{"compound": "K2Zn(H2P2O7)2·2H2O", "space_group": "No. 2", "system": "K self-interstitial (K_{i}), growth conditions most conducive to defect formation", "method": "r2SCAN with HSE06 band edges", "defect formation enthalpy with the Fermi energy at midgap [eV]": 1.99}
{"compound": "karrooite (magnesium dititanate)", "system": "O self-interstitial (O_{i}), growth conditions most conducive to defect formation", "method": "r2SCAN with HSE06 band edges", "remark": "further charges may be stable", "defect formation enthalpy with the Fermi energy at midgap [eV]": 2.03}
{"compound": "Y2Se3 (diyttrium triselenide)", "space_group": "No. 70", "system": "substitutional Hf impurity at the Y site (Hf_{Y}), Wyckoff site 16g, x = 0.12, y = 0.12, z = 0.04, growth conditions minimizing the defect's E_form", "method": "r2SCAN+rVV10 with HSE06 band edges", "defect formation enthalpy with the Fermi energy at midgap [eV]": -0.51}
{"compound": "ilmenite-type VCuO3", "space_group": "No. 148", "system": "O vacancy (Vac_{O}), growth conditions most conducive to defect formation", "method": "r2SCAN with HSE06 band edges", "remark": "further charges may be stable", "defect formation enthalpy with the Fermi energy at midgap [eV]": 1.61}
{"compound": "SrGe2P2", "space_group": "No. 105", "system": "Sr vacancy (V_{Sr}), Wyckoff position 2a at (0, 0, 0), chemical potentials most favourable to the defect", "method": "r2SCAN with HSE06 band edges", "defect formation enthalpy with the Fermi energy at midgap [eV]": 0.58}
{"compound": "Cd4Te3Se", "space_group": "P-43m", "system": "N on Te's site, in the growth that favours it most", "method": "r2SCAN+rVV10 with HSE06 band edges", "defect formation enthalpy with the Fermi energy at midgap [eV]": 2.85}
{"compound": "SrSeO4 (strontium selenate)", "space_group": "No. 14", "system": "substitutional Na impurity at the Sr site (Na_{Sr}), chemical potentials set by the host's decomposition products", "method": "r2SCAN with HSE06 band edges", "defect formation enthalpy with the Fermi energy at midgap [eV]": 0.67}
{"compound": "Pd3CaBa2O6", "space_group": "No. 69", "system": "Pd vacancy (V_{Pd}), Wyckoff 16n, x = 0.16, y = 0, z = 0.15, optimum growth conditions for this defect to form", "method": "r2SCAN with HSE06 band edges", "remark": "further charges may be stable", "defect formation enthalpy with the Fermi energy at midgap [eV]": 0.25}
{"compound": "HfCu2Te2Se", "space_group": "No. 12", "system": "substitutional Nb impurity at the Hf site (Nb_{Hf}), growth conditions most conducive to defect formation", "method": "r2SCAN with HSE06 band edges", "defect formation enthalpy with the Fermi energy at midgap [eV]": 1.22}
{"compound": "InMg2LiSe4", "space_group": "No. 31", "system": "substitutional Sn impurity at the In site (Sn_{In}), growth conditions most conducive to defect formation", "method": "r2SCAN+rVV10 with HSE06 band edges", "defect formation enthalpy with the Fermi energy at midgap [eV]": 0.27}
{"compound": "Cu2BiLaO2Se2", "space_group": "No. 99", "system": "Bi vacancy (V_{Bi}), growth conditions most conducive to defect formation", "method": "r2SCAN with HSE06 band edges", "defect formation enthalpy with the Fermi energy at midgap [eV]": 1.29}
{"compound": "Ag3AsSe4", "space_group": "Pmn21", "system": "Cr on As's site, in the growth that favours it most", "method": "r2SCAN+rVV10 with HSE06 band edges", "defect formation enthalpy with the Fermi energy at midgap [eV]": 1.29}
{"compound": "PtGeSe", "space_group": "Pca21", "system": "S on Se's site, in the growth that favours it most", "method": "r2SCAN with HSE06 band edges", "defect formation enthalpy with the Fermi energy at midgap [eV]": 0.15}
{"compound": "Mo5Bi14O36", "space_group": "No. 5", "system": "substitutional N impurity at the O site (N_{O}), 4c site (0.2, 0.75, 0.96), most favorable growth conditions for this defect", "method": "r2SCAN with HSE06 band edges", "defect formation enthalpy with the Fermi energy at midgap [eV]": 2.54}
{"compound": "Ga2GeTe", "space_group": "No. 122", "system": "substitutional Mg impurity at the Ga site (Mg_{Ga}), growth conditions most conducive to defect formation", "method": "r2SCAN+rVV10 with HSE06 band edges", "defect formation enthalpy with the Fermi energy at midgap [eV]": 1.12}
{"compound": "RuBiSe", "space_group": "No. 14", "system": "substitutional Sb impurity at the Se site (Sb_{Se}), growth conditions most conducive to defect formation", "method": "r2SCAN with HSE06 band edges", "defect formation enthalpy with the Fermi energy at midgap [eV]": 0.51}